tetragonal Mg2Ir4InGe3 in P-4m2, no. 115 by DFT-PBEsol -> unit-cell volume 174.7 Å³, number of atoms in the cell 10
TaNi2Al in P4/mmm by PET-OMat-S (machine-learned potential) -> unit cell volume 52.50 Å³, number of atoms in the cell 4
tetragonal Fe2Co2Al3Si in P4mm, no. 99 by PET-OMat-S (machine-learned potential) -> unit cell volume (Z = 2) 181.9 Å³
rhombohedral HfWCSn in R3m, no. 160 by MACE-MPA-0 (machine-learned potential) -> unit-cell volume (hexagonal axes, 12 atoms) 191.7 Å³
orthorhombic gallium selenide in Cmcm, no. 63 by rev-vdW-DF2 -> conventional cell volume 400.1 Å³, number of atoms in the cell 16
InAl15C4O16 in Pm by DFT (r2SCAN) -> unit-cell volume (36 atoms) 461.2 Å³
Li2BaSiTe4 in I-42m by DFT (r2SCAN) -> cell volume V (Z = 2) 511.7 Å³, volume per atom 31.98 Å³
rhombohedral K2PbGeBr6 in R3, no. 146 by DFT (LDA) (remark: doubtful: it relaxed to a cell whose proportions differ from the given one's by over 8%) -> unit cell volume (hexagonal axes, 30 atoms) 981.7 Å³
V2AlC MAX phase in P63/mmc by DFT-PBEsol -> unit cell volume 93.51 Å³, number of atoms in the cell 8
orthorhombic Ni6Co2Cu3Al in Immm, no. 71 by MACE-MPA-0 (machine-learned potential) -> conventional cell volume (Z = 2) 272.1 Å³
rhombohedral InGaPAs in R3m, no. 160 by PET-OMAD-S (machine-learned potential) -> unit cell volume (hexagonal axes) 289.1 Å³, number of atoms in the cell 12
orthorhombic germanium difluoride in P212121, no. 19 by hybrid DFT (HSE06) -> volume of the conventional unit cell (12 atoms) 225.1 Å³
trigonal ZrSn2S3Se3 in P3m1, no. 156 by DFT (LDA) -> conventional cell volume (9 atoms) 208.1 Å³
AgSbP2S6 in P21 by r2SCAN+rVV10 -> unit cell volume 438.8 Å³, number of atoms in the cell 20
hexagonal Hf2TlC in P63/mmc, no. 194 by DFT (r2SCAN) -> volume of the conventional unit cell (Z = 2) 142.1 Å³, volume per atom 17.76 Å³
tetragonal TiHfSb in I4/mmm, no. 139 by PET-MAD-S 1.6 (machine-learned potential) -> unit-cell volume 250.2 Å³, number of formula units Z 4, volume per atom 20.85 Å³